| formula | symmetry | functional | elastic Debye temperature [K] |
|---|---|---|---|
| In2S3 | P21/m | SOGGA | 219.4 |
| BaCoSi2 | Pmmn | PBEsol | 304.2 |
| InAlTe3 | Cc | PBEsol | 168.7 |
| ordered GaAs0.2Sb0.8 | R3m | PBEsol | 263.6 |
| BeAg2SiTe4 | I-4 | PBEsol | 210.5 |
| Ta2NiSi2 | Immm | PBEsol | 479.7 |
| Ga2AlB2Sb5 | Cm | MACE-MPA-0 (machine-learned potential) | 251.9 |
| Rb2InGaS4 | P2/m | PBEsol | 271.4 |
| Ba2CuZn | R3m | PBEsol | 118.0 |
| Sr2SnO3F2 | P4/nmm | PBEsol | 311.2 |
| Rb2AsGeH | P2_1/m | PBEsol | 172.2 |
| TiTa2C2 | C2/c | PBEsol | 446.8 |
| ordered InP0.75Sb0.25 | Amm2 | LDA | 263.4 |
| In2Ga2AsSb3 | Pmm2 | PET-OMat-S (machine-learned potential) | 215.6 |
| CsInSe2 | I-4m2 | SG4 | 180.4 |
| Rb2CdZn2S4 | C2/m | PBEsol | 223.8 |